Calculated properties

B3N2As [I-4m2, #119] was studied in GFN1-xTB (tight binding), where its calculated direct band gap equals 3.420 eV.
NiRu4Ir5 [P4/mmm, #123] was studied in r²SCAN, where its abs(m_spin) on Ni (SOC) equals 0.52 μ_B and its total spin magnetization with SOC equals 0.62 μB per formula unit.